DFT results

hexagonal NiMn$_4$C$_2$As in P-6m2, no. 187 (+0.8% biaxial strain in the (11-20) plane) was studied in GGA-PBEsol, where its cell volume per atom equals 11 Å³/atom.